When elpasolite Cl6Cs2ErNa is calculated with self-consistent phonons (a learned potential corrected by PBEsol, on DFT's structure as the potential relaxed it when warm), the temperature from which it is stable by SCPH in a potential corrected to PBEsol is 0.0 K, the static frequency of the softest mode that doubles the cell at 300 K by SCPH in a potential corrected to PBEsol is 24 cm⁻¹, the static frequency of the lowest optical mode at Γ at 300 K by SCPH in a potential corrected to PBEsol is 22 cm⁻¹, the lowest static frequency in the superlattice at 300 K by SCPH in a potential corrected to PBEsol is 21 cm⁻¹, the vibrational entropy at 300 K by SCPH in a potential corrected to PBEsol is 452 J/(mol K) and the vibrational free energy at 300 K by SCPH in a potential corrected to PBEsol is -62.8 meV per atom.
When tetragonal Bi2DyIO4 [P4/mmm] is calculated with self-consistent phonons (a learned potential corrected by PBEsol, on DFT's structure as the potential relaxed it when warm), the temperature from which it is stable by SCPH in a potential corrected to PBEsol is 0.0 K, the static frequency of the softest mode that doubles the cell at 300 K by SCPH in a potential corrected to PBEsol is 22 cm⁻¹, the static frequency of the lowest optical mode at Γ at 300 K by SCPH in a potential corrected to PBEsol is 56 cm⁻¹, the lowest static frequency in the superlattice at 300 K by SCPH in a potential corrected to PBEsol is 22 cm⁻¹, the vibrational entropy at 300 K by SCPH in a potential corrected to PBEsol is 236.0 J/(mol K) and the vibrational free energy at 300 K by SCPH in a potential corrected to PBEsol is -2.7 meV per atom.